Simulation summary

Crystal, Symmetry, Method, Remark, Result
Fe4AsPCl2, #99, PBE+D3(BJ), -, cell volume V (16 atoms) 272.2 Å³
gallium(III) telluride, #8, DFT-LDA, -, cell volume V (Z = 2) 301.1 Å³
Hf4NiAl2, #65, r²SCAN, -, cell volume V (14 atoms) 252.6 Å³
C7H3F2N, P21/m, r2SCAN+D3(BJ), -, cell volume V (Z = 2) 293.4 Å³; volume per atom 11.29 Å³
NaFe5O8, #166, PBE+U, -, "cell volume V (hexagonal axes, 42 atoms) 467.5 Å³"
Zr6Co23, #225, r²SCAN, -, cell volume V (116 atoms) 1514 Å³
FeGaAl2O6, #146, r2SCAN+U, -, "cell volume V (hexagonal axes, Z = 3) 275.1 Å³; volume per atom 9.170 Å³"
PdGeTe3, R-3m, r2SCAN+rVV10, -, cell volume V (hexagonal axes) 776.7 Å³; number of atoms in the cell 30
Ag3AuSe2, #155, PET-OMAD-S+D3(BJ) (machine-learned potential), -, cell volume V (hexagonal axes) 424.5 Å³; number of atoms in the cell 18
t-selenium, -, PET-MAD-S 1.6+D3(BJ) (machine-learned potential), doubtful: it relaxed to a cell whose proportions differ from the given one's by over 8%, cell volume V 82.55 Å³; number of atoms in the cell 3; volume per atom 27.52 Å³
GaBNAs, #156, rev-vdW-DF2, -, cell volume V (4 atoms) 56.90 Å³
Sc2BN, #63, r²SCAN, -, cell volume V 198.1 Å³; number of atoms in the cell 16